At the r²SCAN+rVV10 level, CdBiO2Br (P21/m) shows a field gradient Vzz (Bi) of -46.0 ×10²¹ V/m², a field gradient's asymmetry (Bi) of 0.36, a quadrupole coupling size (Bi) of 469 MHz, a highest NQR line (Bi) of 77.4 MHz, a field gradient Vzz (Cd) of 9.92 ×10²¹ V/m² and a field gradient's asymmetry (Cd) of 0.39.

At the DFT-r2SCAN level, GaAgSrF6 (P-31c) shows a field gradient Vzz (Ga) of 1.73 ×10²¹ V/m², a field gradient's asymmetry (Ga) of 0.00, a quadrupole coupling size (Ga) of 7.14 MHz, a highest NQR line (Ga) of 3.57 MHz, a field gradient Vzz (F) of 8.67 ×10²¹ V/m² and a field gradient's asymmetry (F) of 0.36.

At the DFT-r2SCAN level, AlTaO4 (I41/a) shows a field gradient Vzz (Al) of 3.49 ×10²¹ V/m², a field gradient's asymmetry (Al) of 0.00, a quadrupole coupling size (Al) of 12.4 MHz, a highest NQR line (Al) of 3.71 MHz, a field gradient Vzz (Ta) of 16.2 ×10²¹ V/m² and a field gradient's asymmetry (Ta) of 0.00.

At the r²SCAN+rVV10 level, CuLa2Te4 (P21) shows a field gradient Vzz (Cu) of 2.59 ×10²¹ V/m², a field gradient's asymmetry (Cu) of 0.71, a quadrupole coupling size (Cu) of 13.8 MHz and a highest NQR line (Cu) of 7.43 MHz.

According to DFT-r2SCAN, Pt2MgBa3O9 (P-3m1) has a field gradient Vzz (Mg) of 0.06 ×10²¹ V/m², a field gradient's asymmetry (Mg) of 0.00, a quadrupole coupling size (Mg) of 0.285 MHz and a highest NQR line (Mg) of 0.085 MHz.

According to DFT-r2SCAN, Rh2Y2O7 (Fd-3m) has a field gradient Vzz (Y) of -12.3 ×10²¹ V/m², a field gradient's asymmetry (Y) of 0.00, a field gradient Vzz (Rh) of -7.55 ×10²¹ V/m² and a field gradient's asymmetry (Rh) of 0.00.

At the r²SCAN+rVV10 level, TlCsB2Cl8 (R-3) shows a field gradient Vzz (Cs) of -2.67 ×10²¹ V/m², a field gradient's asymmetry (Cs) of 0.00, a quadrupole coupling size (Cs) of 0.221 MHz, a highest NQR line (Cs) of 0.047 MHz, a field gradient Vzz (Tl) of 0.52 ×10²¹ V/m² and a field gradient's asymmetry (Tl) of 0.00.

At the DFT-r2SCAN level, Cu3TiTe2Se2 (Cmm2) shows a field gradient Vzz (Ti) of 0.24 ×10²¹ V/m², a field gradient's asymmetry (Ti) of 0.79, a quadrupole coupling size (Ti) of 1.45 MHz, a highest NQR line (Ti) of 0.290 MHz, a field gradient Vzz (Te) of 22.8 ×10²¹ V/m² and a field gradient's asymmetry (Te) of 0.96.

At the DFT-r2SCAN level, NaLiN2O6 (C2/c) shows a field gradient Vzz (Na) of 0.85 ×10²¹ V/m², a field gradient's asymmetry (Na) of 0.46, a quadrupole coupling size (Na) of 2.14 MHz, a highest NQR line (Na) of 1.11 MHz, a field gradient Vzz (Li) of -0.025 ×10²¹ V/m² and a field gradient's asymmetry (Li) of 0.45.

According to r²SCAN+rVV10, Y4Te2SeS4 (C2/m) has a field gradient Vzz (Y) of 2.13 ×10²¹ V/m², a field gradient's asymmetry (Y) of 0.43, a field gradient Vzz (Te) of 75.6 ×10²¹ V/m², a field gradient's asymmetry (Te) of 0.08, a field gradient Vzz (Se) of -2.62 ×10²¹ V/m² and a field gradient's asymmetry (Se) of 0.79.

According to r²SCAN+U, ZrCrCa2O6 (P21/c) has a field gradient Vzz (Ca) of -2.06 ×10²¹ V/m², a field gradient's asymmetry (Ca) of 0.26, a quadrupole coupling size (Ca) of 2.03 MHz, a highest NQR line (Ca) of 0.432 MHz, a field gradient Vzz (Cr) of -8.65 ×10²¹ V/m² and a field gradient's asymmetry (Cr) of 0.05.

According to r²SCAN+rVV10, Fr2Ga2As2O (C2/m) has a field gradient Vzz (Fr) of -14.1 ×10²¹ V/m², a field gradient's asymmetry (Fr) of 0.45, a field gradient Vzz (Ga) of 1.76 ×10²¹ V/m², a field gradient's asymmetry (Ga) of 0.15, a quadrupole coupling size (Ga) of 7.27 MHz and a highest NQR line (Ga) of 3.65 MHz.